DFT results

Crystal	Space group	Case	Method	Remark	Magnetization M [μB per atom]
CsTlVS3	P-1	-	r2SCAN+rVV10	-	0.0
V2Ti	P6/mmm, No. 191	-	r2SCAN	the magnetic order is undecided	0.2
PuP2H8Cl6	Fm-3m	-	r2SCAN+rVV10	-	0.0
Sb4As3Se	Pm	-	r2SCAN+rVV10	-	0.0
AlNaK2P2	Ibam, No. 72	-	r2SCAN	-	0.0
Ca36N11HTe18	C2, No. 5	-	r2SCAN	-	0.0
Ni3Ag3Co2	Amm2, No. 38	-	SCAN+rVV10	-	0.7
ZnAl4	R-3m	-	r2SCAN	-	0.0
Mn2SrF6 (010)	C2/m, No. 12	6.1-Å-thick slab	HSE06	not the ground state	1.1
IrCo3La4Ge4	I-42m, No. 121	-	BEEF-vdW	-	0.1
AlRuFeMn	F-43m, No. 216	-	r2SCAN	-	0.0
CoTaY	P4/nmm, No. 129	-	r2SCAN	-	0.0